r2SCAN meta-GGA predicts that TlMgVO₄ [#146] has a computed electronic band gap of 3.8 eV.

Experimentally, Si3N4 (phase not stated) has a mean surface energy of 1.8 J/m² (powder, clean, not oxidised). WC gives beta-silicon nitride(0001) surface [#176] (4.4 Å film) a surface energy per unit area of 3.1 J m-2.